ThC (Fm-3m): calculated and measured properties

Heat capacity at 300 K. Measurements give 44 J/(mol K) (heat capacity, rock-salt, 298 K). Calculations give 46.2 J/(K mol ThC) with PET-OMat, quasi-harmonic to first order, at constant pressure (on a structure that the potential relaxed and DFT didn't), by a learned potential.

Thermal expansion at 300 K. Measurements give 6.48 10⁻⁶/K (rock salt) and 6.53 10⁻⁶/K (298 K). Calculations give 9.8 10⁻⁶/K with PET-OMat, quasi-harmonic to first order (on a structure that the potential relaxed and DFT didn't), by a learned potential.